FeIr7 (Fm-3m) by HISS (remark: not the ground state) -> total magnetic moment 5.30 μB per formula unit
orthorhombic AlVLi₂O₄ (#59) by HSE06 (remark: another spin order may be lower) -> magnetic moment 2.0 μB/formula unit
CsTi6Ge4Si2Te6 (Fmmm) by r2SCAN -> net magnetic moment per f.u. 0.00 μB
rhombohedral IrBa₄O₆ (#167) by HSE06 (remark: other calculations of this phase find no net moment) -> net moment 1.00 μB/formula unit
triclinic NiFe₂MnO₆ (#2) by r2SCAN (remark: another spin order may be lower) -> total spin moment per formula unit 1.0 μB
tetragonal IrZr₂Hf (#121) by r2SCAN -> net magnetisation 0.27 μB per formula unit
Y3VO6 (Ibca) by r2SCAN (remark: the magnetic order is undecided) -> magnetic moment 2.0 μB per formula unit
PbZr₂C MAX phase by r2SCAN -> magnetic moment 0.00 μB/formula unit
MgHf (Pm-3m) by r2SCAN -> net moment 0.00 μB/formula unit
monoclinic Zn₂Cd₃TeSe₄ (#8) by r2SCAN+rVV10 -> total magnetic moment 0.00 μB/formula unit
hexagonal TlThGd (#194) by PBE -> net moment 0.00 μB/formula unit
rhombohedral TiGa₂Ni₃O₈ (#166) by r2SCAN -> net magnetisation 0.00 μB per formula unit